## Pt2PoSe3 (C2/m)
r2SCAN+rVV10 results
electrons per atom (filled shells, Pt 5d): 8.5
band centre from the Fermi level (filled shells, Pt 5d): -4.23 eV
electrons per atom (filled shells, Po 6p): 3.9
band centre from the Fermi level (filled shells, Po 6p): -3.51 eV
electrons per atom (filled shells, Se 4p): 4.3
band centre from the Fermi level (filled shells, Se 4p): -3.67 eV

## Ac2LaNa3S6 (C2/m)
r2SCAN+rVV10 results
electrons per atom (filled shells, La 5d): 1.7
electrons per atom (filled shells, La 4f): 0.2
band centre from the valence band top (filled shells, La 4f): -0.62 eV
electrons per atom (filled shells, Ac 6d): 1.8
electrons per atom (filled shells, Ac 5f): 0.5
band centre from the valence band top (filled shells, Ac 5f): -1.79 eV